Simulation summary

Compound, Space group, Method, E above hull [meV per atom], Cohesive energy of the solid [eV/atom], DOS at EF [per eV per atom], Unrenormalized Sommerfeld coefficient γ0 [mJ/(mol K²)], Theoretical density [g/cc]
SrGaC, C2/m, r²SCAN, 37, 4.43, 0.24, 1.68, 4.21